formula  symmetry  method  magnetization due to electron spin [T]
Mn3FePd12  P4/mmm  r²SCAN + spin-orbit coupling  0.96